Simulation summary

With DFT (r2SCAN), we obtain for orthorhombic Cu₂ZrRuO₆ in Pmn2₁ a total magnetic moment of 0.00 μB per formula unit.

With optB86b-vdW, we obtain for marcasite FeTe2 in Pnnm a magnetic moment per formula unit of 0.00 μB.